{"compound": "ZrCu6Al", "space_group": "P4/mmm, #123", "method": "GGA-PBEsol", "mean density of states in a window of roughly ±0.2 eV centred on EF [states/eV per atom]": 0.572}